Computed values

We ran MEAM (force field) on gamma′-Co3Al and found that its volume of the conventional unit cell (Z = 1) is 47.74 Å³ and its volume per atom is 11.94 Å³.
We ran PBE on LaNiRhGe2 (P4/nmm) and found that its unit cell volume (Z = 2) is 179.5 Å³.
When Cd2Hg2Zn4SeS7 (Pm) is calculated with PET-OMAD-S (machine-learned potential), the cell volume is 358.3 Å³ and the number of formula units Z is 1.
When SmIr2P2 (P4/nmm, no. 129) is calculated with r2SCAN, the volume of the conventional unit cell is 163.4 Å³, the number of atoms in the cell is 10 and the volume per atom is 16.34 Å³.